Calculated properties

Within r2SCAN meta-GGA, the (10-10) surface plane of strontium calcium oxide Sr2CaO3 (P-3m1) (9.2 Å film) is found to have a surface IP of 3.15 eV.